Calculated properties

## Sc2Al (No. 139)
r2SCAN meta-GGA results
unit cell volume: 127.7 Å³
number of formula units Z: 2

## BaSrTa2N2Se4 (No. 107)
r2SCAN meta-GGA results
unit cell volume: 449.4 Å³
number of atoms in the cell: 20

## Sc5ZrN4 (C2/m)
r2SCAN meta-GGA results
unit cell volume: 281.8 Å³
number of formula units Z: 2

## Ti3ReAu2 (P4/mmm)
DFT-LDA results
remark: doubtful
unit cell volume (6 atoms): 93.82 Å³

## hexagonal close-packed Os
optB86b-vdW results
unit cell volume: 28.34 Å³
number of atoms in the cell: 2

## GeSe (No. 186)
DFT (PBE) results
unit cell volume (4 atoms): 117.7 Å³
volume per atom: 29.42 Å³

## ZnTe (No. 181)
r2SCAN meta-GGA results
unit cell volume: 154.3 Å³
number of formula units Z: 3

## BaSrHfSnO6 (No. 216)
DFT (PBEsol) results
unit cell volume: 555.9 Å³
number of atoms in the cell: 40

## NdRhGe3 (No. 107)
r2SCAN meta-GGA results
unit cell volume (10 atoms): 194.3 Å³

## TiWN2 (No. 187)
r2SCAN meta-GGA results
unit cell volume: 39.60 Å³
number of atoms in the cell: 4

## Cd3MoN4 (No. 31)
HISS results
unit cell volume: 238.9 Å³
number of atoms in the cell: 16
volume per atom: 14.93 Å³

## HfMnW (Imma)
SevenNet-0 (machine-learned potential) results
unit cell volume: 197.9 Å³
number of atoms in the cell: 12

## Cs2CdZrO4 (No. 82)
r2SCAN meta-GGA results
unit cell volume: 349.2 Å³
number of atoms in the cell: 16

## CuBe2GaSe4 (I-42m)
r2SCAN+rVV10 results
unit cell volume: 307.4 Å³
number of atoms in the cell: 16
volume per atom: 19.21 Å³

## InGa2Al9N12 (P31m)
DFT (PBEsol) results
unit cell volume (Z = 1): 263.9 Å³

## Si2Te (Cmcm)
r2SCAN+D4 results
unit cell volume: 312.5 Å³
number of atoms in the cell: 12
volume per atom: 26.04 Å³